Crystal	Symmetry	System	Theory	Remark	Result	measured
MgSe2O5	Pbcn	at 600 K	r2SCAN	-	frequency ω at which the normalized cumulative κL reaches 50% 52 cm⁻¹; frequency ω at which the normalized cumulative κL reaches 90% 244 cm⁻¹	-
RbFe(SeO3)(SeO4)	R-3m	-	r²SCAN+U	-	m*_DOS (electrons) 7.6 m₀; conduction band effective density of states Nc at 300 K 5.3e+20 cm⁻³; energy separation to the next conduction band of the same spin 0.01 eV; effective hole mass 5.8 m₀; valence-band density-of-states effective mass 8.4 m₀; VB effective density of states at 300 K 6.1e+20 cm⁻³	-
Zn₁₃Pd₂	C2/m	-	r2SCAN	-	perceptual lightness L* 86; CIELAB red-green coordinate a* 1; CIELAB b* 1; chroma in the CIE L*a*b* colour space 2	-
Ba2RuCuGa6	R-3m	-	r2SCAN	-	plasma frequency 2.61 eV; Fermi velocity vF (rms) 3.55 ×10⁵ m/s; product of electrical resistivity ρ and carrier mean free path λ 28.9 ×10⁻¹⁶ Ω m²; min. plasma freq. 2.33 eV; maximum Drude plasma frequency 2.74 eV; product of resistivity and electron mean free path along the most favourable axis 26.0 ×10⁻¹⁶ Ω m²	-
Fe2AlB2	Cmmm	double counting: fixed, bands: r2scan, kelvin: 600	r²SCAN+DMFT at 600 K with a fixed double counting	-	magnetic-ion PDOS normalized to the total DOS at the poorer DMFT gap edge (0 when the gap is absent or determined by a wide band) 0.00 %	-
W₂PrLiO₈	P1̄	-	r2SCAN	4f levels left out	calculated band gap Eg 4.0 eV	-
Y₆Si₂CI₆	C2/m	-	r²SCAN+D3(BJ)	-	volumetric mass density 4.935 g/cm^3; average nearest-neighbour interatomic distance 2.844 Å; cell parameter a 7.095 Å; unit-cell edge length b 12.29 Å; unit-cell parameter c 10.78 Å; lattice angle β of the conventional cell 102.7 °	-
Sn₄Pd₃IrLa₂	P4̄m2	-	r2SCAN	-	plasma frequency 4.03 eV; Fermi velocity vF (rms) 5.04 ×10⁵ m/s; product of electrical resistivity ρ and carrier mean free path λ 15.9 ×10⁻¹⁶ Ω m²; min. plasma freq. 2.80 eV; maximum Drude plasma frequency 4.53 eV; product of resistivity and electron mean free path along the most favourable axis 12.6 ×10⁻¹⁶ Ω m²	-
Pd₃LaO₄	Pm3̄n	-	r2SCAN	-	N_5d(EF) of La in states/(eV·La atom) 0.026; N_4f(EF) of La in states/(eV·La atom) 0.042; N_4d(EF) of Pd in states/(eV·Pd atom) 0.62; N_2p(EF) of O in states/(eV·O atom) 0.19	-
ScAgP₂Se₆	P3̄1c	-	r²SCAN with spin–orbit coupling	-	intrinsic Seebeck coefficient along the a axis at 900 K -208 μV K⁻¹; Seebeck tensor component Scc at 900 K without doping 778 μV K⁻¹	-
Pd₆Ca₂Si	R3̄m	-	PET-OMat-S (machine-learned potential)	doubtful	modulus of rigidity (Hill average) 11.63 GPa; VRH-averaged elastic modulus E 33.64 GPa; elastic modulus C11 157.4 GPa; elastic modulus C12 79.32 GPa; elastic modulus C44 3.51 GPa; ν_VRH 0.447	-
URaBr₆	Cc	-	r²SCAN+rVV10	-	valence band edge splitting ΔEv between spin channels 1.34 eV; energy of the other spin channel's band edge above the conduction band minimum 0.91 eV	-
Cu2CdGeTe4	I-42m	Ge vacancy	r²SCAN+rVV10 with HSE06 band edges	further charges may be stable	ZPL position for hole capture by a center of charge +1 0.38 eV; reorganization energy for hole capture by the q = +1 defect 0.18 eV; ⟨ħω⟩ (h⁺ capture, initial q = +1) 11 meV; lower limit on the Huang–Rhys factor for hole capture by a center of charge +1 16.1; classical nonradiative hole-trapping barrier (defect charge +1 before capture) 0.06 eV	-
TaLiO₃	Cmcm	-	r²SCAN shifted to the HSE06 gap	-	refractive index along the a axis at 589 nm 2.20; refractive index along the b axis at 589 nm 2.19; index of refraction for c-polarized light (589 nm) 2.15	TaLiO3 (R3c): refractive index 2.176 (at 600 nm, in the basal plane), refractive index 2.18 (at 550 nm, along c, 300 K)
RhCuCsF₆	Imma	-	r²SCAN+U	-	absolute value of the nuclear quadrupole coupling constant of copper 155 MHz; highest ν_NQR(Cu) 77.3 MHz; Vzz(Rh) 7.09 ×10²¹ V/m²; asymmetry parameter of the electric field gradient at Rh 0.04	-
AlMoB MAB phase	-	-	r²SCAN with spin–orbit coupling	The undoped crystal's own electrons and holes change the coefficient by 10 μV/K or more up to 10²¹ per cm³ at 300 K, up to 10²¹ at 600 K and up to 10²¹ at 900 K, and the second set's often at heavier doping and lower temperature too. Those values, of which some even have their sign reversed, hang on the overlap, and on giving electrons and holes the same relaxation time. r2SCAN can close a real gap. HSE06 gives these bands no gap	intrinsic Seebeck coefficient along the a axis at 300 K -9 μV K⁻¹; intrinsic Seebeck coefficient along the a axis at 600 K -10 μV K⁻¹; intrinsic Seebeck coefficient along the a axis at 900 K -3 μV K⁻¹; intrinsic b-axis thermopower at 300 K -35 μV K⁻¹; intrinsic b-axis thermopower at 600 K -60 μV K⁻¹; intrinsic b-axis thermopower at 900 K -72 μV K⁻¹	-